At the the Boltzmann equation for a metal (r²SCAN, scaled by Ziman's formula, with PBEsol's spin-orbit correction) level, CaLuHg6 (P-6m2) shows a r2SCAN Ziman electron-phonon resistivity at 77 K, SOC-corrected where applicable of 8.20 micro-ohm cm. At the the Boltzmann equation for a metal (r²SCAN, scaled by Ziman's formula, with PBEsol's spin-orbit correction) level, hexagonal rhenium diboride (spin-orbit: if heavy) shows a r2SCAN Ziman electron-phonon resistivity at 77 K, SOC-corrected where applicable of 0.51 micro-ohm cm.